crystal  symmetry  theory  result
La2Pd2GeSb  P-6m2, #187  r2SCAN meta-GGA  Im ε_inter at ħω = 0.5 eV 24; Im ε_inter at ħω = 0.75 eV 17; Im ε_inter at ħω = 1 eV 28; Im ε_inter at ħω = 1.25 eV 22; Im ε_inter at ħω = 1.5 eV 25; Im ε_inter at ħω = 2 eV 9.2
CuInSeS  R3m, #160  r2SCAN meta-GGA  Im ε_inter at ħω = 3 eV 4.4; Im ε_inter at ħω = 5 eV 8.9
SrCaMg2Sn2  P-3m1  r2SCAN meta-GGA  Im ε_inter at ħω = 3 eV 15; Im ε_inter at ħω = 5 eV 4.8
Ag4Sn2Se5  R-3m, #166  r²SCAN+rVV10  Im ε_inter at ħω = 3 eV 16; Im ε_inter at ħω = 5 eV 5.2
NaPd3Si2  Imm2, #44  r2SCAN meta-GGA  Im ε_inter at ħω = 0.5 eV 37; Im ε_inter at ħω = 0.75 eV 23; Im ε_inter at ħω = 1 eV 30; Im ε_inter at ħω = 1.25 eV 26; Im ε_inter at ħω = 1.5 eV 21; Im ε_inter at ħω = 2 eV 16
Mg3In4  I4/mmm, #139  r2SCAN meta-GGA  Im ε_inter at ħω = 3 eV 4.6; Im ε_inter at ħω = 5 eV 1.0
BaRhSiN  P4/nmm, #129  r2SCAN meta-GGA  Im ε_inter at ħω = 3 eV 8.1; Im ε_inter at ħω = 5 eV 3.8
La2PdPt2  Immm  r2SCAN meta-GGA  Im ε_inter at ħω = 0.5 eV 39; Im ε_inter at ħω = 0.75 eV 23; Im ε_inter at ħω = 1 eV 20; Im ε_inter at ħω = 1.25 eV 21; Im ε_inter at ħω = 1.5 eV 18; Im ε_inter at ħω = 2 eV 14
VNi6Sn  P4/mmm, #123  r2SCAN meta-GGA  Im ε_inter at ħω = 3 eV 14; Im ε_inter at ħω = 5 eV 6.6
Mg8Au6Al  R-3, #148  r2SCAN meta-GGA  Im ε_inter at ħω = 3 eV 11; Im ε_inter at ħω = 5 eV 4.0
Hf3Ir5B2  P4/mbm  r2SCAN meta-GGA  Im ε_inter at ħω = 0.5 eV 7.5; Im ε_inter at ħω = 0.75 eV 7.4; Im ε_inter at ħω = 1 eV 5.4; Im ε_inter at ħω = 1.25 eV 6.5; Im ε_inter at ħω = 1.5 eV 11; Im ε_inter at ħω = 2 eV 15
La8Bi4AsTe3  R-3m, #166  r²SCAN+rVV10  Im ε_inter at ħω = 3 eV 10; Im ε_inter at ħω = 5 eV 10
HfTiRhIr  F-43m, #216  r2SCAN meta-GGA  Im ε_inter at ħω = 0.5 eV 77; Im ε_inter at ħω = 0.75 eV 45; Im ε_inter at ħω = 1 eV 22; Im ε_inter at ħω = 1.25 eV 16; Im ε_inter at ħω = 1.5 eV 12; Im ε_inter at ħω = 2 eV 8.3
La8NiAg2  C2/m, #12  r2SCAN meta-GGA  Im ε_inter at ħω = 3 eV 9.7; Im ε_inter at ħω = 5 eV 4.0
V2PdPt  P4/mmm, #123  r2SCAN meta-GGA  Im ε_inter at ħω = 3 eV 19; Im ε_inter at ħω = 5 eV 8.8
Ni2GaAl2  P-3m1, #164  r2SCAN meta-GGA  Im ε_inter at ħω = 3 eV 12; Im ε_inter at ħω = 5 eV 11
InTa5S8  C2/m, #12  r2SCAN meta-GGA  Im ε_inter at ħω = 3 eV 9.5; Im ε_inter at ħω = 5 eV 7.7
SrMgRhGe2  I-4m2, #119  r2SCAN meta-GGA  Im ε_inter at ħω = 3 eV 11; Im ε_inter at ħω = 5 eV 7.7
Ta2Al4C5  R-3m, #166  r2SCAN meta-GGA  Im ε_inter at ħω = 3 eV 8.8; Im ε_inter at ħω = 5 eV 9.2
CaIr2Ga5  Immm, #71  r2SCAN meta-GGA  Im ε_inter at ħω = 0.5 eV 48; Im ε_inter at ħω = 0.75 eV 43; Im ε_inter at ħω = 1 eV 40; Im ε_inter at ħω = 1.25 eV 29; Im ε_inter at ħω = 1.5 eV 23; Im ε_inter at ħω = 2 eV 16
V2CSe2  R-3m, #166  r²SCAN+rVV10  Im ε_inter at ħω = 0.5 eV 43; Im ε_inter at ħω = 0.75 eV 21; Im ε_inter at ħω = 1 eV 20; Im ε_inter at ħω = 1.25 eV 14; Im ε_inter at ħω = 1.5 eV 12; Im ε_inter at ħω = 2 eV 16
Ti5Ru4Ir  P4/mmm  r2SCAN meta-GGA  Im ε_inter at ħω = 3 eV 28; Im ε_inter at ħω = 5 eV 14
Cs3Cd4F12  Im-3m  r2SCAN meta-GGA  Im ε_inter at ħω = 0.5 eV 0.73; Im ε_inter at ħω = 0.75 eV 0.18; Im ε_inter at ħω = 1 eV 0.32; Im ε_inter at ħω = 1.25 eV 0.35; Im ε_inter at ħω = 1.5 eV 0.18; Im ε_inter at ħω = 2 eV 0.01
Au3Sn2Bi3  Cmcm, #63  r²SCAN+rVV10  Im ε_inter at ħω = 0.5 eV 123; Im ε_inter at ħω = 0.75 eV 91; Im ε_inter at ħω = 1 eV 74; Im ε_inter at ħω = 1.25 eV 55; Im ε_inter at ħω = 1.5 eV 45; Im ε_inter at ħω = 2 eV 29